Computed values

Q: What does r2SCAN give for NdPdSb2 [P4/nmm]?
A: The states at the Fermi level per eV per atom of its element (Nd 5d) is 0.68, the states at the Fermi level per eV per atom of its element (Pd 4d) is 0.50, the states at the Fermi level per eV per atom of its element (Sb 5s) is 0.030 and the states at the Fermi level per eV per atom of its element (Sb 5p) is 0.54.